Computed values

## As2 Ca2 K1 Rb1 [P4mm]
r2SCAN+rVV10 results
conventional cell volume: 201.7 Å³
number of formula units Z: 1

## Ca4CuZn [P4/mmm]
DFT (PBEsol) results
conventional cell volume (6 atoms): 168.5 Å³